DFT results

Q: What does r²SCAN give for orthorhombic HfTaNbC2 (space group Imm2, No. 44) (+1% (001) biaxial strain)?
A: The atomic volume is 14.0 Å3/atom.

Task: estimate the PET-OMAD-S (machine-learned potential) result for orthorhombic TiSiO4 (space group Cmmm, No. 65) (external pressure of 10 GPa).
Answer: atomic volume 8.8 Å3/atom

Task: estimate the LDA result for HgBiAsSe (space group R3m).
Answer: atomic volume 31.6 Å3/atom

Q: What does vdW-DF3-opt2 give for Y5NiSe4 (space group I4/m)?
A: The atomic volume is 23.3 Å3/atom.